## tetragonal ordered ZrGe0.5Si0.5Te (#115)
r2SCAN results
a-axis plasma energy: 4.1 eV
ħω_p,c: 1.1 eV

## alpha-PbO2-type SnO2 (Pbcn)
PBEsol results
frequency of the lowest Γ-point optical mode (negative values denote imaginary frequencies): 135.7 cm⁻¹

## monoclinic Ti-Ta-Mo compound Ti3TaMo (#12)
r2SCAN results
ρλ along the worst axis: 24.1 ×10⁻¹⁶ Ω m²

## orthorhombic Er-Pt compound ErPt (#62)
r2SCAN results
volume-specific absorption cross-section σ_abs/V of a small sphere in H₂O (400–700 nm): 16 μm²/μm³
volume-specific absorption cross-section σ_abs/V of a small sphere in H₂O (700–1350 nm): 6.3 μm²/μm³

## orthorhombic Y3AlC3 (yttrium aluminum carbide) (#51)
r2SCAN+rVV10 results
unscreened plasma frequency: 3.28 eV
root mean square (RMS) electron velocity on the Fermi surface: 5.07 ×10⁵ m/s
ρλ: 24.5 ×10⁻¹⁶ Ω m²
minimum plasma frequency: 2.33 eV
ħω_p (max): 3.78 eV
ρλ product along the best axis: 19.4 ×10⁻¹⁶ Ω m²

## rutile TiO2 (P42/mnm), Al on Ti's site next to Mg on Ti's site
HSE06 results
remark: sensitive to the host's soft mode; the host may rearrange around Al_Ti–Mg_Ti(+1)
total magnetization for charge state q = +1: 2 Bohr magnetons

## (0001) hexagonal Zr-Cu-Bi compound Zr5CuBi3 surface (#193)
r2SCAN+rVV10 results
surface formation energy: 1.53 J/m²

## NaCl-type terbium monophosphide
r2SCAN results
average Bader volume of Tb: 16.7 Å^3
average Bader volume of P: 29.5 Å^3